Computed values

Formula  Symmetry  Method  Total spin moment per formula unit [μB]
RbZnUTe3  P21/m  r2SCAN+rVV10  3.0